{"compound": "Ba1 Ga4 O7", "space_group": "#31", "system": "at 300 K", "method": "r²SCAN", "cubic-to-harmonic force ratio in percent at classical thermal displacements": 17, "% of heat-carrying phonon scattering from 4ph processes": 16, "wave-like tunneling share of κ_L in percent": 24}
{"compound": "Ba1 Mo6 S8", "space_group": "#148", "method": "r²SCAN", "remark": "the magnetic order is undecided", "largest atom-resolved magnetic moment [Bohr magnetons]": 0.17, "J_s [T]": 0.07, "spin polarization ratio at the Fermi energy (absolute value) [%]": 6}
{"compound": "film of La2Pd2O5 (110) [P42/m] on SrGa4O7 (100) [C2/c]", "method": "r2SCAN+rVV10", "work of separation W_sep [J m-2]": 2.53, "d_min (film–substrate) [Å]": 1.84, "interface dipole potential step ΔV [eV]": -2.40}
{"compound": "BaV2(P2O7)2", "space_group": "P-1", "system": "(01-1) surface, ending in O (out of VO) over V (out of VO) and O", "method": "r2SCAN+U", "scalar surface stress ½ Tr f (positive if tensile) [N/m]": 0.7}
{"compound": "In1 N2 Sn1 Ti4", "space_group": "#187", "method": "r²SCAN", "real part ε_1 of the complex permittivity for 633 nm light": 2.0, "imaginary part of the dielectric constant at a wavelength of 633 nm": 24}
{"compound": "Cu1 La4 Ru3", "space_group": "#25", "method": "optB88-vdW", "remark": "doubtful: it includes the strain energy of another functional's geometry", "E_form [eV/atom]": -0.19}
{"compound": "Pt1 Sn1 Te1", "space_group": "#198", "method": "r²SCAN", "highest longitudinal-optic (LO) polar mode frequency [cm⁻¹]": 187}
{"compound": "Be1 Ge1 O4 Sr1", "space_group": "#82", "method": "r²SCAN", "volume per atom [Å³/atom]": 13.2}
{"compound": "Ag1 Ce1 Ge1", "space_group": "#186", "method": "PBEsol", "net spin moment [Bohr magnetons per atom]": 0.33}
{"compound": "Dy1 Ge2 Ni1", "space_group": "#63", "method": "r²SCAN", "CIELAB lightness L*": 74, "CIELAB a*": 2, "CIE 1976 b* coordinate": 0.00, "chroma C*": 2}
{"compound": "Sc5 Y1", "space_group": "#155", "method": "r²SCAN", "electronic DOS at the Fermi energy [per eV per atom]": 0.84}
{"compound": "Ba2TlNbO6", "space_group": "I4/m", "method": "LDA", "remark": "doubtful", "directional harmonic mean hole mass ⟨1/m_h*⟩⁻¹ [mₑ]": 0.864}
{"compound": "La3 S2 Sn1", "space_group": "#71", "method": "r2SCAN+rVV10", "⟨V_Bader⟩(La) [Å³]": 23.7, "⟨V_Bader⟩(Sn) [Å³]": 41.0, "⟨V_Bader⟩(S) [Å³]": 30.0}
{"compound": "matlockite-type calcium hydride chloride", "method": "r²SCAN", "shortest Ca–H bond length [Å]": 2.32, "shortest Ca–Cl bond length [Å]": 2.90}
{"compound": "NbF4", "space_group": "I4/mmm", "method": "r2SCAN+rVV10", "largest atom-resolved magnetic moment [Bohr magnetons]": 0.41, "J_s [T]": 0.00, "energy advantage of parallel spin alignment over the best alternative arrangement [meV per magnetic atom]": -96}
{"compound": "UNi2In", "space_group": "Fm-3m", "method": "r²SCAN", "net spin moment [Bohr magnetons per atom]": 0.00}
{"compound": "qtz-C8H4F6N4Zn", "method": "r2SCAN+rVV10", "shortest C–H bond length [Å]": 1.08, "shortest C–F bond length [Å]": 1.34, "shortest C–N bond length [Å]": 1.34, "shortest Zn–N bond length [Å]": 1.99}
{"compound": "Mg3 Se1 Te2", "space_group": "#9", "system": "Te_Se", "method": "r2SCAN+rVV10 with HSE06 band edges", "number of unpaired electrons (q = +1)": 1, "number of unpaired electrons (q = 0)": 0.00}
{"compound": "RbScSe2", "space_group": "P63/mmc", "method": "r2SCAN+rVV10", "ΔE(VB1–VB2) [eV]": 0.00}
{"compound": "C16H19ClFN", "space_group": "P-1", "method": "r2SCAN with spin–orbit coupling", "valence-band spin splitting [meV]": 0.00, "valence-band spin-splitting strength α_v [eV Å]": 0.00, "spin splitting of the conduction band [meV]": 0.00, "spin-splitting coefficient α for conduction electrons [eV Å]": 0.00}
{"compound": "FeN", "space_group": "F-43m", "method": "r²SCAN", "largest atom-resolved magnetic moment [Bohr magnetons]": 3.18, "J_s [T]": 0.00, "energy advantage of parallel spin alignment over the best alternative arrangement [meV per magnetic atom]": -261}
{"compound": "Ba1 Ni1 P1", "space_group": "#14", "method": "r²SCAN", "mean Bader effective charge Q_B of Ba [e]": 1.25, "mean Bader effective charge Q_B of Ni [e]": -0.16, "mean Bader effective charge Q_B of P [e]": -1.09}
{"compound": "K1 Li2 P1", "space_group": "#160", "method": "PET-OMat-S (machine-learned potential)", "lowest optical phonon frequency at Γ (imaginary shown as negative) [cm⁻¹]": 60.91}
{"compound": "Ag1 Mg3 Zn1", "space_group": "#63", "method": "r²SCAN", "modulus of rigidity (G) [GPa]": 24.2, "E [GPa]": 63.3, "Poisson ratio": 0.31, "crystallographic density D_x [g/cm3]": 4.38, "bulk modulus (K) [GPa]": 54.7, "A^U": 5.9}